Calculated properties

r2SCAN meta-GGA gives Al3Ir2NiZr3 [P-62m, #189] an enthalpy of formation of -0.91 eV atom⁻¹.
r2SCAN meta-GGA predicts that Ag3MgY4 [Pmmm, #47] has an yttrium 4d density of states at the Fermi energy per eV per yttrium atom of 0.96 and a silver 4d density of states at the Fermi energy per eV per silver atom of 0.055.
r2SCAN meta-GGA predicts that ordered Ni3Ge0.25Si0.75 [P4/mmm, #123] has a Vzz at the Ge nucleus of 1.11 ×10²¹ V/m², an asymmetry parameter η of the Ge EFG tensor of 0.00, a magnitude of e²qQ/h at the Ge site of 5.27 MHz and a highest Ge NQR frequency of 0.878 MHz.
r2SCAN+rVV10 gives Sm(0001) [P63/mmc] on top of ZnS(110) [F-43m] (remark: this method failed a lab check: work of separation) a W_sep of 2.13 J/m².